NaAs (P212121) by DFT-LDA → volume of the unit cell (Z = 8) 366.4 Å³, volume per atom 22.90 Å³
Sr2BaPBi (P4/mmm) by r2SCAN meta-GGA → unit cell volume 203.4 Å³, number of formula units Z 1, volume per atom 40.67 Å³
wurtzite boron phosphide by r2SCAN meta-GGA → unit cell volume (Z = 2) 46.56 Å³
SnGe9 (Imm2) by SevenNet-l3i5 (machine-learned potential) → cell volume V 495.7 Å³, number of formula units Z 2, volume per atom 24.78 Å³
V5Ge3 (I4/mcm) by r²SCAN+D4 → conventional cell volume (Z = 4) 439.0 Å³
Pt2GeSi (Pmma) by r2SCAN meta-GGA → unit cell volume (8 atoms) 122.3 Å³
Cs2CuVTe3S (Pca21) by r2SCAN meta-GGA → volume of the unit cell 1223 Å³, number of atoms in the cell 32
AcOH (R-3m) by MACE-MPA-0 (machine-learned potential) → unit cell volume (hexagonal axes, Z = 6) 328.4 Å³
Pd3W (P63/mmc) by PET-OMat-S (machine-learned potential) → cell volume V 121.5 Å³, number of atoms in the cell 8
HgMgS2 (Cm) by MACE-MPA-0 (machine-learned potential) → unit cell volume 401.8 Å³, number of formula units Z 4, volume per atom 25.11 Å³
ZrSnGeSiO8 (P1) by MACE-MPA-0 (machine-learned potential) → conventional cell volume (12 atoms) 246.9 Å³
Al4RhNi (R-3m) by DFT (PBE) → cell volume (hexagonal axes) 289.3 Å³, number of atoms in the cell 18
AlGaIn2Se6 (R3) by DFT (PBE) → unit cell volume (hexagonal axes, 30 atoms) 724.0 Å³
CaIr2Sn7 (I4/mmm) by HSE06 hybrid DFT → volume of the unit cell (Z = 2) 464.9 Å³
Cd4SeS2Te (Pmm2) by PET-OMat-S (machine-learned potential) → cell volume V 235.5 Å³, number of formula units Z 1
Ag2Ni3Rh (Amm2) by HSE06 hybrid DFT → unit cell volume 171.3 Å³, number of formula units Z 2